Computed values

Crystal  Space group  System  Functional  Result
SiGe9  R3m, rhombohedral  -  hybrid DFT (HSE06)  theoretical Eg (direct) 0.855 eV; hole conductivity effective mass (directional harmonic mean) 0.090 m_e
K3NaZn2Sn2  Pm, monoclinic  neutral K-site vacancy (site 2 of 3), relative to the pure elements, supercell of 32 atoms  DFT (PBEsol)  defect formation enthalpy ΔHf 1.27 eV
NiPdCu2  Pmmn, orthorhombic  -  DFT (r2SCAN)  Drude plasma frequency 4.04 eV; Fermi-surface rms average of vF 3.76 ×10⁵ m/s; product of resistivity and mean free path 12.8 ×10⁻¹⁶ Ω m²; smallest intraband plasma frequency 3.55 eV; plasma frequency along the direction where it is highest 4.72 eV; ρλ product along the best axis 10.3 ×10⁻¹⁶ Ω m²
MnScO3  P2_1/c, monoclinic  -  r²SCAN+U and HSE06  position of the strongest infrared absorption band 476 cm⁻¹; band strength A of the most intense IR absorption 869 km/mol; total IR intensity 4983 km/mol; highest LO frequency of the IR-active modes 766 cm⁻¹